Simulation summary

ScMnPdPt (F-43m); r2SCAN; unsigned on-site spin magnetic moment (Mn, w/ SOC): 4.22 Bohr magnetons; unsigned on-site spin magnetic moment (Pt, w/ SOC): 0.19 Bohr magnetons; net spin moment μ_S from a spin-orbit calculation: 4.61 μB per formula unit